Simulation summary

| Compound | Space group | Functional | Convex hull distance ΔE_hull [meV/atom] | Cohesive energy [eV per atom] | DOS at E_F [per eV per atom] | Sommerfeld parameter γ from the bare DOS at E_F [mJ/(mol K²)] | Density [g/cc] |
|---|---|---|---|---|---|---|---|
| Ca3Ni7Ga2 | R-3m | r2SCAN | 9 | 3.99 | 0.61 | 17.4 | 6.20 |
| intermetallic V4Ni5 | No. 139 | r2SCAN | 85 | 4.79 | 0.98 | 20.79 | 7.91 |